Computed values

Ag2 Cl6 Na1 Sc1 (space group R3) / HSEsol+SOC / unit cell volume (hexagonal axes, Z = 3): 700.6 Å³
Ni3 Pt1 Si4 (space group R3) / r2SCAN / unit-cell volume (hexagonal axes, Z = 3): 288.8 Å³
S8 Sn3 Te1 (space group R$\bar{3}$m) / r2SCAN+rVV10 / cell volume V (hexagonal axes): 853.2 Å³ / number of atoms in the cell: 36
Mg1 Se6 Sn5 (space group Cmm2) / LDA / volume of the conventional unit cell (24 atoms): 612.9 Å³ / volume per atom: 25.54 Å³
C2 Mg1 N2 Zr3 (space group R$\bar{3}$m) / r2SCAN / unit cell volume (hexagonal axes, Z = 3): 295.4 Å³
Al3 Hf2 Zn1 (space group R$\bar{3}$m) / r2SCAN / volume of the conventional unit cell (hexagonal axes): 302.0 Å³ / number of formula units Z: 3 / volume per atom: 16.78 Å³
Fe1 Mn1 Se2 (space group P$\bar{4}$m2) / rev-vdW-DF2 / unit-cell volume (4 atoms): 72.42 Å³
Au1 In2 Pt1 (space group P$\bar{3}$m1) / PET-OMat-S (machine-learned potential) / conventional cell volume: 89.39 Å³ / number of formula units Z: 1 / volume per atom: 22.35 Å³